DFT results

Within GGA-PBEsol, titanium diselenide (space group P21/c) is found to have a highest Gamma-point phonon wavenumber of the calculated cell of 287.1 cm^-1.